r²SCAN run on Sc2AgZn (Fm-3m), (331) surface finished: surface energy = 1.43 J/m²
r2SCAN+rVV10 run on ZrTiNi2Ge2 (R3m), (11-20) surface, 6.0 Å film finished: surface energy = 2.53 J/m²